According to DFT (r2SCAN), CrPt$_{8}$Zn$_{2}$ [C2/m] has a N(E$_{F}$) with SOC of 0.82 per eV per atom and a cohesion energy calculated with SO coupling of 4.64 eV atom⁻¹.
According to DFT (r2SCAN), Co$_{5}$Hf$_{6}$Ru [Immm] has a N(E$_{F}$) with SOC of 0.41 per eV per atom and a cohesion energy calculated with SO coupling of 5.93 eV atom⁻¹.
At the DFT (r2SCAN) level, Cr$_{6}$Ir$_{5}$Ni [Immm] shows a N(E$_{F}$) with SOC of 1.15 per eV per atom and a cohesion energy calculated with SO coupling of 4.99 eV atom⁻¹.
At the DFT (r2SCAN) level, WFe4Pt5 [P4/mmm] shows a N(E$_{F}$) with SOC of 0.56 per eV per atom and a cohesion energy calculated with SO coupling of 5.47 eV atom⁻¹.
According to DFT (r2SCAN), HgNa$_{2}$O$_{6}$Pu [Pnnm] has a N(E$_{F}$) with SOC of 0.42 per eV per atom.
According to DFT (r2SCAN), Al$_{3}$Ca$_{2}$Ir [R-3m] has a N(E$_{F}$) with SOC of 0.44 per eV per atom and a cohesion energy calculated with SO coupling of 4.10 eV atom⁻¹.
At the r2SCAN+rVV10 level, Ag$_{5}$SiTe$_{6}$ [C2/m] shows a N(E$_{F}$) with SOC of 0.45 per eV per atom.
According to r2SCAN+rVV10, Ba6Rh2IBr3 [C2/m] has a N(E$_{F}$) with SOC of 0.56 per eV per atom.
According to r2SCAN+rVV10, Ba$_{6}$RhSb$_{2}$ [P-62m] has a N(E$_{F}$) with SOC of 0.80 per eV per atom.
According to DFT (r2SCAN), AsIrLa [I4$_{1}$md] has a N(E$_{F}$) with SOC of 0.56 per eV per atom.
According to DFT (r2SCAN), AuBa$_{6}$In$_{2}$N [P2$_{1}$/c] has a N(E$_{F}$) with SOC of 0.43 per eV per atom.
According to DFT (r2SCAN), AuGeSr [P-6m2] has a N(E$_{F}$) with SOC of 0.46 per eV per atom.
At the DFT (r2SCAN) level, AlIrMnRu [F-43m] shows a N(E$_{F}$) with SOC of 0.49 per eV per atom and a cohesion energy calculated with SO coupling of 5.48 eV atom⁻¹.
At the DFT (r2SCAN) level, CoTa$_{2}$Ti$_{2}$ [I4/mmm] shows a N(E$_{F}$) with SOC of 1.05 per eV per atom and a cohesion energy calculated with SO coupling of 5.88 eV atom⁻¹.
At the DFT (r2SCAN) level, Ta$_{5}$Zr [Cmmm] shows a N(E$_{F}$) with SOC of 1.40 per eV per atom and a cohesion energy calculated with SO coupling of 7.10 eV atom⁻¹.
At the DFT (r2SCAN) level, Pd$_{3}$Pt$_{4}$Sb [I4/mmm] shows a N(E$_{F}$) with SOC of 0.92 per eV per atom.
At the DFT (r2SCAN) level, Ag$_{5}$AtF$_{4}$ [C2/m] shows a N(E$_{F}$) with SOC of 0.003 per eV per atom.
According to DFT (r2SCAN), La2Ni3PdSn4 [P-4m2] has a N(E$_{F}$) with SOC of 0.60 per eV per atom.
At the DFT (r2SCAN) level, ZrTiSb [P4/nmm] shows a N(E$_{F}$) with SOC of 0.56 per eV per atom.
At the DFT (r2SCAN) level, IrNi$_{5}$Rh$_{4}$ [C2/m] shows a N(E$_{F}$) with SOC of 1.07 per eV per atom and a cohesion energy calculated with SO coupling of 5.00 eV atom⁻¹.
According to DFT (r2SCAN), As$_{4}$Ir$_{3}$La$_{2}$Ru [P-4m2] has a N(E$_{F}$) with SOC of 0.40 per eV per atom.
According to DFT (r2SCAN), LiAm5Se8 [I-4] has a N(E$_{F}$) with SOC of 1.04 per eV per atom.
At the r2SCAN+rVV10 level, Br$_{3}$IRb [Pmmn] shows a N(E$_{F}$) with SOC of 0.10 per eV per atom.
At the r2SCAN+rVV10 level, La4SiSbN [Cmcm] shows a N(E$_{F}$) with SOC of 0.55 per eV per atom.
According to DFT (r2SCAN), Ti6NiPt5 [C2/m] has a N(E$_{F}$) with SOC of 0.63 per eV per atom and a cohesion energy calculated with SO coupling of 5.72 eV atom⁻¹.
At the DFT (r2SCAN) level, In$_{3}$Pd$_{12}$Sn [P4/mmm] shows a N(E$_{F}$) with SOC of 0.68 per eV per atom.
At the DFT (r2SCAN) level, CuLaPdSn$_{2}$ [P4/nmm] shows a N(E$_{F}$) with SOC of 0.41 per eV per atom.
According to r2SCAN+rVV10, Bi$_{4}$Pd$_{2}$Pt [C2/m] has a N(E$_{F}$) with SOC of 0.45 per eV per atom.
According to DFT (r2SCAN), Au$_{6}$Ba$_{2}$Ga [P-3m1] has a N(E$_{F}$) with SOC of 0.35 per eV per atom.
At the DFT (r2SCAN) level, Pd6Au5Te [Immm] shows a N(E$_{F}$) with SOC of 0.34 per eV per atom.
At the DFT (r2SCAN) level, BiInO$_{6}$Ru [P-31c] shows a N(E$_{F}$) with SOC of 0.15 per eV per atom.
At the DFT (r2SCAN) level, CaPtGaSn [Amm2] shows a N(E$_{F}$) with SOC of 0.29 per eV per atom.